DFT results

| compound | symmetry | system | theory | G0W0 hole density-of-states effective mass [mₑ] |
|---|---|---|---|---|
| Tl<sub>2</sub>Ge<sub>2</sub>O<sub>5</sub> | Pbcn | start: r²SCAN, carriers: holes | G₀W₀@r²SCAN, with spin-orbit coupling where it matters, at 300 K | 1.50 |